[r2SCAN] monoclinic V7CrGa4N4 (space group C2/m): volume of the conventional unit cell (Z = 4) = 749.4 Å³
[r2SCAN] orthorhombic CrGe2Se3 (space group Immm): unit cell volume = 252.4 Å³, number of atoms in the cell = 12